Simulation summary

Sr2MgSn2 (No. 12) was studied in DFT-r2SCAN (remark: metallic, and in good metals electrons carry most of the heat), where its bulk over shear modulus equals 1.38, its longitudinal sound speed equals 4.01 km/s, its transverse sound speed equals 2.44 km/s, its mean sound speed equals 2.70 km/s, its Debye temperature equals 253 K and its minimum lattice thermal conductivity equals 0.49 W/(m K).
Within DFT-HSE06, NZP-type SrTi4(PO4)6 is found to have a calculated band gap of 4.68 eV.
CaMg5Se6 (No. 12) was studied in DFT-r2SCAN, where its rms displacement along one axis at 0 K (Ca) equals 0.051 Å, its rms displacement along one axis at 0 K (Mg) equals 0.063 Å and its rms displacement along one axis at 0 K (Se) equals 0.043 Å.
a-Al0.65Si0.35O0.79N0.59 was studied in DFT-r2SCAN (remark: a learned potential made the glass), where its static dielectric constant equals 8.901.
Within DFT-r2SCAN, Cu4InGaAl2S8 (No. 38) (-1% strain applied along the [100] axis) is found to have a volume of 19.0 Å³/atom.
Within r2SCAN+rVV10, HfVSe4 (C2/m) is found to have a sizes of spin moments (with spin-orbit coupling, V) of 1.39 μB and a net spin moment (with spin-orbit coupling) of 1.18 μB per formula unit.
Within r2SCAN shifted to the HSE06 gap, Mg3TeO6 (P21/c) is found to have a refractive index at long wavelengths of 1.79, an electronic permittivity of 3.20, a refractive index at 589 nm of 1.81, a birefringence at long wavelengths of 0.023, a birefringence at 589 nm of 0.025 and a Abbe number of 51.
Sr2ThCu2S5 (No. 12) was studied in MACE-MPA-0 (machine-learned potential) (remark: without LO-TO splitting), where its top optical phonon equals 301 cm-1.
Within DFT-r2SCAN, La3MgIn2 (P-3m1) is found to have a phonon-limited resistivity at 300 K of 140.0 μΩ cm.
C17H13NO4 (No. 4) was studied in r2SCAN+rVV10, where its field gradient Vzz (N) equals 2.59 ×10²¹ V/m², its field gradient's asymmetry (N) equals 0.56, its quadrupole coupling size (N) equals 1.28 MHz and its highest NQR line (N) equals 1.14 MHz.
Within r2SCAN+rVV10, Sr6Sb2AsSe (No. 14) is found to have a net spin moment (with spin-orbit coupling) of 0.97 μB per formula unit.
CaPt2AlSi (No. 129) was studied in DFT-PBEsol, where its volume equals 17.7 Å³/atom.
Hf2ZrNi4Sb4 (No. 121) was studied in DFT-r2SCAN, where its electronic permittivity equals 17.6, its ionic permittivity equals 3.70, its refractive index equals 4.19, its birefringence equals 0.056, its reflectance below the gap equals 0.378 and its electronic polarisability equals 44.2 Å³ per formula unit.
Ru2HfGa (No. 225) was studied in DFT-r2SCAN, where its mean Bader charge (Ru) equals -0.94 e, its mean Bader charge (Hf) equals 1.60 e and its mean Bader charge (Ga) equals 0.29 e.
Within rVV10, 1T-SnS2 (+1.6% biaxial (10-10) strain at constant perpendicular cell length) is found to have a lowest optical phonon at the zone centre (negative if imaginary) of 172.7 cm⁻¹.
Within DFT-PBEsol, Cu2Se (No. 96) is found to have a lowest optical phonon at the zone centre (negative if imaginary) of 49.97 cm⁻¹, a mean lattice thermal conductivity at 300 K of 1.245 W/(m K), a lattice thermal conductivity across the c axis at 300 K of 1.348 W/(m K), a lattice thermal conductivity along the c axis at 300 K of 1.039 W/(m K) and a mean lattice thermal conductivity at 300 K with a single isotope of each element of 1.247 W/(m K). As measured, Cu2Se (phase not stated) has a thermal conductivity of 1.57 W/(m K) (298 K, p-type) and a thermal conductivity of 1.57 W/(m K) (298 K).
MoO2(NO3)2 (P21/c) was studied in r2SCAN+rVV10, where its energy of formation equals -0.90 eV/atom.
Within r2SCAN + spin-orbit coupling, n-type conduction in NaSr3Be3(BO3)3F4 (No. 160) is found to have a Seebeck coefficient at 900 K (doping 1e+18 per cm³) of -556 μV/K, a Seebeck coefficient at 900 K (doping 1e+19 per cm³) of -360 μV/K and a Seebeck coefficient at 900 K (doping 1e+20 per cm³) of -174 μV/K.
ordered Sr0.5Ca0.5O (No. 166) was studied in DFT-r2SCAN, where its vibrational free energy (50 K) equals 47 meV/atom, its vibrational free energy (100 K) equals 46 meV/atom, its vibrational free energy (200 K) equals 35 meV/atom, its vibrational free energy (298 K) equals 14 meV/atom, its vibrational free energy (600 K) equals -88 meV/atom and its vibrational free energy (1000 K) equals -281 meV/atom.
CdTe(110) [F-43m]/KErTe2(10-14) [R-3m] was studied in r2SCAN+rVV10, where its work of separation equals 0.409 J/m², its shortest distance across equals 2.90 Å and its interface dipole equals 0.483 eV.
Within MACE-MPA-0 (machine-learned potential), CrFe3N4 (No. 7) (remark: without LO-TO splitting) is found to have a top optical phonon of 429 cm-1.
Within DFT-r2SCAN, La3PtIn11 (No. 123) is found to have a bulk modulus of 62 GPa.
Within MGGAC, VB3 (R-3m) (+1.6% uniaxial strain along [1-100]) is found to have a density of states within about 0.2 eV of the Fermi level of 0.160 states/eV per atom.
MnFeF4 (P21/c) was studied in r2SCAN+U, where its hole mass (normal to the bc plane) equals 13 m_e and its hole mass (along b) equals 23 m_e.